{"compound": "La-Gd-Pt-Bi compound LaGdPt2Bi2", "space_group": "P-4m2", "method": "DFT-PBEsol", "remark": "another spin order may be lower", "total magnetic moment [μB per formula unit]": 7.02}
{"compound": "alpha-LiFeO2-type InLiO2", "method": "r2SCAN+rVV10", "net magnetic moment [μB/formula unit]": 0.00}
{"compound": "layered perovskite NiK2F4", "method": "AM05", "remark": "other calculations of this phase find no net moment", "magnetic moment [μB per formula unit]": 1.99}
{"compound": "Ni-Sn-Bi compound Ni4SnBi12", "space_group": "Im-3", "method": "DFT-PBE", "net moment [μB/formula unit]": 0.00}
{"compound": "Lu2GeI2", "space_group": "R-3m", "method": "r2SCAN+D4", "total magnetic moment [μB/formula unit]": 0.00}
{"compound": "cesium molybdenum oxide Cs3MoO3", "space_group": "R-3", "method": "DFT-r2SCAN", "magnetic moment [μB/formula unit]": 0.00}
{"compound": "Ga3P4H3", "space_group": "Cmc21", "method": "HSEsol", "total magnetic moment [μB/formula unit]": 0.00}
{"compound": "Ti9GeO20", "space_group": "I-4", "method": "r2SCAN+U", "net magnetic moment [μB/formula unit]": 0.00}
{"compound": "SiBCP", "space_group": "P3m1", "method": "DFT-r2SCAN", "magnetic moment per formula unit [μB]": 0.00}
{"compound": "aluminum tin oxide Al2SnO5", "space_group": "P-1", "method": "r2SCAN+rVV10", "total spin moment [μB/formula unit]": 0.00}
{"compound": "Ta-W compound Ta5W11", "space_group": "Pm", "method": "DFT-PBEsol", "net moment per formula unit [μB]": 0.00}
{"compound": "La-Ni-Pt compound LaNi2Pt3", "space_group": "P6/mmm", "method": "DFT-PBE", "magnetic moment per formula unit [μB]": 0.00}
{"compound": "Ta-Mo-Os-Ga compound TaMoOs4Ga2", "space_group": "P4/mmm", "method": "DFT-PBE", "total spin moment [μB per formula unit]": 0.00}
{"compound": "rubidium niobium fluoride Rb3NbF7", "space_group": "Cm", "method": "DFT-r2SCAN", "net magnetic moment [μB per formula unit]": 1.00}
{"compound": "silver zinc manganese oxide Ag2ZnMnO4", "space_group": "P2/m", "method": "r2SCAN+U", "total spin moment [μB/formula unit]": 0.00}
{"compound": "Ni2AsO4Cl", "space_group": "I4_1/amd", "method": "r2SCAN+U", "total magnetic moment per formula unit [μB]": 0.00}
{"compound": "Ru3Zr2SiTe", "space_group": "R3m", "method": "revTPSS", "magnetic moment [μB per formula unit]": 0.00}
{"compound": "chromium manganese iron phosphide CrMn2FeP4", "space_group": "Cc", "method": "DFT-r2SCAN", "net magnetic moment [μB/formula unit]": 6.34}
{"compound": "Ti2MnGeO6", "space_group": "R3", "method": "r2SCAN+U", "net moment [μB/formula unit]": 0.00}
{"compound": "Au2MnAl", "space_group": "P4/mmm", "method": "DFT-r2SCAN", "total magnetic moment [μB per formula unit]": 0.00}
{"compound": "TaI2Cl3", "space_group": "Pmmn", "method": "r2SCAN+D4", "net magnetic moment [μB per formula unit]": 0.00}
{"compound": "LuCo", "space_group": "Pm-3m", "method": "DFT-r2SCAN", "total magnetic moment [μB/formula unit]": 0.42}
{"compound": "barium ruthenium iron sulfide Ba3RuFe2S9", "space_group": "P-3m1", "method": "DFT-r2SCAN", "remark": "another spin order may be lower", "total spin moment [μB/formula unit]": 11.48}
{"compound": "FeAsO4", "space_group": "Pmn2_1", "method": "DFT-PBEsol", "remark": "not the ground state", "total spin moment per formula unit [μB]": 5.00}
{"compound": "MnHgTe2", "space_group": "R-3m", "method": "BEEF-vdW", "remark": "another spin order may be lower", "total magnetic moment per formula unit [μB]": 3.15}
{"compound": "cerium cobalt carbide Ce3CoC4", "space_group": "P-1", "method": "DFT-r2SCAN", "remark": "the magnetic order is undecided", "magnetic moment [μB/formula unit]": 0.00}
{"compound": "Ni-Pt-Pd compound Ni2PtPd", "space_group": "P4/mmm", "method": "DFT-HSE06", "total magnetic moment [μB per formula unit]": 2.97}
{"compound": "La2PtO5", "space_group": "I4/mcm", "method": "DFT-r2SCAN", "remark": "the magnetic order is undecided", "magnetic moment [μB/formula unit]": 2.0}
{"compound": "Ti3SiN2", "space_group": "P63/mmc", "method": "DFT-r2SCAN", "magnetic moment per formula unit [μB]": 0.00}
{"compound": "potassium copper uranium bromide KCu2UBr8", "space_group": "P-1", "method": "r2SCAN+U", "net magnetic moment [μB/formula unit]": 1.00}
{"compound": "ZrCuSn", "space_group": "Pnma", "method": "DFT-r2SCAN", "total magnetic moment [μB/formula unit]": 0.00}
{"compound": "lithium mercury arsenide Li4HgAs2", "space_group": "Pmma", "method": "DFT-r2SCAN", "net magnetic moment [μB/formula unit]": 0.00}